Calculated properties

r2SCAN+rVV10 shifted to the HSE06 gap gives tetragonal F₂OTl₄ in I4̄2m a n(0) of 2.51, an ε_inf of 6.30, a real part of the complex refractive index at 589 nm of 3.12, a birefringence Δn at long wavelengths of 0.221, a birefringence at 589 nm of 0.616 and a direct absorption edge (α = 1 μm⁻¹) of 2.14 eV.
r2SCAN shifted to the HSE06 gap predicts that rhombohedral HfMgO₁₂S₃ in R3c has a n(0) of 1.58, an ε_inf of 2.49, a real part of the complex refractive index at 589 nm of 1.59, a birefringence Δn at long wavelengths of 0.003, a birefringence at 589 nm of 0.004 and a constringence of 61.
r2SCAN+rVV10 shifted to the HSE06 gap gives orthorhombic K₃NbS₂Te₂ in Fmm2 a n(0) of 2.27, an ε_inf of 5.15, a real part of the complex refractive index at 589 nm of 2.67, a birefringence Δn at long wavelengths of 0.172, a birefringence at 589 nm of 0.649 and a direct absorption edge (α = 1 μm⁻¹) of 2.07 eV.
r2SCAN shifted to the HSE06 gap gives rhombohedral B₁₂ClH₁₂Rb₃ in R3̄m a n(0) of 1.74, an ε_inf of 3.04, a real part of the complex refractive index at 589 nm of 1.77, a birefringence Δn at long wavelengths of 0.005, a birefringence at 589 nm of 0.005 and a constringence of 44.
r2SCAN+rVV10 shifted to the HSE06 gap predicts that monoclinic C₁₈H₁₆N₂S₃ in C2/c has a n(0) of 1.88, an ε_inf of 3.53, a real part of the complex refractive index at 589 nm of 1.94, a birefringence Δn at long wavelengths of 0.161, a birefringence at 589 nm of 0.179 and a constringence of 21.
r2SCAN shifted to the HSE06 gap+SOC gives C12H28Br12Cu6N4Pb in R-3 a n(0) of 1.90, an ε_inf of 3.61, a real part of the complex refractive index at 589 nm of 1.96, a birefringence Δn at long wavelengths of 0.030, a birefringence at 589 nm of 0.032 and a constringence of 18.
r2SCAN+rVV10 shifted to the HSE06 gap predicts that tetragonal CsMg₄Sb₃ in P4/mmm has a n(0) of 2.86, an ε_inf of 8.20, a real part of the complex refractive index at 589 nm of 3.32, a birefringence Δn at long wavelengths of 0.001, a birefringence at 589 nm of 0.026 and a direct absorption edge (α = 1 μm⁻¹) of 2.48 eV.
r2SCAN+rVV10 shifted to the HSE06 gap gives hexagonal GdRbSe₂ in P6₃/mmc a n(0) of 2.29, an ε_inf of 5.22, a real part of the complex refractive index at 589 nm of 2.44, a birefringence Δn at long wavelengths of 0.112, a birefringence at 589 nm of 0.161 and a constringence of 9.9.